Calculated properties

At the r2SCAN meta-GGA level, AlCrVO7 (space group P21) shows a volume of the conventional unit cell (Z = 2) of 287.0 Å³ and a volume per atom of 14.35 Å³.
At the PET-OMat-S (machine-learned potential) level, cubic Ga7Au (space group Fm-3m, #225) shows a unit cell volume of 600.4 Å³ and a number of formula units Z of 4.